Calculated properties

Calculations on ZnGa₂TeSe₃ in P1 with r2SCAN+rVV10 and r2SCAN (remark: signs depend on the cell's orientation) yield a piezoelectric constant e31 of -0.01 C/m², a piezoelectric constant e32 of 0.02 C/m², a piezoelectric constant e33 of 0.00 C/m², a piezoelectric constant e34 of 0.01 C/m², a piezoelectric constant e35 of 0.04 C/m² and a piezoelectric constant e36 of -0.09 C/m². Calculations on Pt₃Ag in P4/mmm with r²SCAN yield a Pt-5d N(EF) per eV per Pt atom of 1.18 and an Ag-4d N(EF) per eV per Ag atom of 0.12. With r²SCAN, we obtain for MgHfZn₁₁ in C2/m a reflectance trough wavelength of 720 nm and a reflectance at the dip minimum of 59 %. Calculations on holes in BaIr₂B₂ in I4/mmm with r2SCAN + SOC (remark: The undoped crystal's own electrons and holes change the coefficient by 10 μV/K or more up to 10²¹ per cm³ at 300 K, up to 10²¹ at 600 K and up to 10²¹ at 900 K, and the second set's often at heavier doping and lower temperature too. Those values hang on the overlap, and on giving electrons and holes the same relaxation time. r2SCAN can close a real gap. HSE06 gives these bands no gap) yield a Seebeck coefficient (1e+18 cm⁻³ doping, 900 K) of 10 μV K⁻¹, a Seebeck coefficient (1e+19 cm⁻³ doping, 900 K) of 10 μV K⁻¹, a Seebeck coefficient (1e+20 cm⁻³ doping, 900 K) of 11 μV K⁻¹ and a Seebeck coefficient (1e+21 cm⁻³ doping, 900 K) of 13 μV K⁻¹. Calculations on C12H18N2S4 in P21/c with r2SCAN+rVV10 yield a ⟨q_Bader⟩(C) of 0.12 e, a ⟨q_Bader⟩(H) of 0.05 e, a ⟨q_Bader⟩(N) of -1.27 e and a ⟨q_Bader⟩(S) of 0.05 e. Calculations on Lu₈Y₇MnO₂₄ in C2/m with r2SCAN0 (remark: the magnetic order is undecided) yield a largest atomic magnetic moment of 3.54 μ_B, a Js of 0.08 T and a ferromagnetic stabilization energy relative to the lowest competing magnetic order of 0.0 meV per magnetic atom. Calculations on SrSiN2 in P21/c with r²SCAN yield an average self-force constant of Sr of 104 N/m, an average self-force constant of Si of 571 N/m and an average self-force constant of N of 320 N/m. Calculations on MnCo2Al2Ga2 in F222 with GGA-PBEsol yield a V/N of 12.9 Å³/atom. With r²SCAN, we obtain for MgTaNbO6 in P21212 (at 600 K) a lattice thermal conductivity along the a axis within a single 100 nm grain of 3.2 W/(m K), a b-axis κph within one 100 nm crystallite of 2.1 W/(m K) and an intragrain lattice thermal conductivity along c for a grain size of 100 nm of 2.3 W/(m K). Calculations on holes in Sr4Nb2O9 in P63/m with HSE06 + SOC yield a Seebeck coefficient (1e+18 cm⁻³ doping, 300 K) of 744 μV K⁻¹, a Seebeck coefficient (1e+19 cm⁻³ doping, 300 K) of 546 μV K⁻¹, a Seebeck coefficient (1e+20 cm⁻³ doping, 300 K) of 348 μV K⁻¹ and a Seebeck coefficient (1e+21 cm⁻³ doping, 300 K) of 152 μV K⁻¹. With HSE03, we obtain for Sr₃CdO₄ in Pm3̄m a V/N of 16.2 Å³/atom. Calculations on Li on Hg's site in HgGa4As4Se in R3m with HSE yield a (-/0) charge transition level above the VBM of 0.02 eV and a (-/0) charge transition level below the CBM of 0.96 eV.